Computed values

Ho2Se3 [Fddd]
functional: r2SCAN+rVV10
isochoric heat capacity C_V at T = 50 K: 50.0 J/(mol K)
isochoric heat capacity C_V at T = 100 K: 93.0 J/(mol K)
isochoric heat capacity C_V at T = 200 K: 115.5 J/(mol K)
isochoric heat capacity C_V at T = 298 K: 120.5 J/(mol K)
isochoric heat capacity C_V at T = 600 K: 123.5 J/(mol K)
isochoric heat capacity C_V at T = 1000 K: 124.5 J/(mol K)

Ti4ZnSiC2 [P-6m2]
functional: PBEsol+DMFT
electronic specific-heat coefficient γ: 9.048 mJ/(mol K²)

TlHoS2 [R-3m]
functional: r2SCAN+rVV10
phonon contribution to the entropy (T = 50 K): 31.6 J/(mol K)
phonon contribution to the entropy (T = 100 K): 68.8 J/(mol K)
phonon contribution to the entropy (T = 200 K): 123.6 J/(mol K)
phonon contribution to the entropy (T = 298 K): 160.4 J/(mol K)
phonon contribution to the entropy (T = 600 K): 228.0 J/(mol K)
phonon contribution to the entropy (T = 1000 K): 278.8 J/(mol K)

Sc6As2TeSe3 [C2/m]
functional: DFT (r2SCAN)
E_above_hull: 37 meV atom⁻¹
cohesive energy (E_coh): 4.99 eV atom⁻¹
density of states at the Fermi energy: 0.42 per eV per atom
bare electronic specific heat coefficient γ: 11.9 mJ/(mol K²)
density ρ: 5.08 g/cm³
formation enthalpy with spin-orbit coupling: -1.678 eV atom⁻¹

In2Se5 [I4/m]
functional: DFT (PBEsol)
heat capacity at 300 K under constant pressure: 168.98 J/(mol K)
third-law entropy at 298.15 K: 292.25 J/(mol K)
isotropically averaged refractive index n(λ → ∞): 3.376

Ti3Zn2Al [Cmmm]
functional: PBEsol+DMFT
electronic specific-heat coefficient γ: 20.802 mJ/(mol K²)

Fe2CoNiGe8 [Immm]
functional: PBEsol+DMFT
electronic specific-heat coefficient γ: 28.06 mJ/(mol K²)

Co3IrAl4 [P4/mmm]
functional: DFT (r2SCAN)
E_above_hull: 15 meV atom⁻¹
cohesive energy (E_coh): 5.12 eV atom⁻¹
density of states at the Fermi energy: 0.22 per eV per atom
bare electronic specific heat coefficient γ: 4.16 mJ/(mol K²)
density ρ: 8.30 g/cm³
formation enthalpy with spin-orbit coupling: -0.655 eV atom⁻¹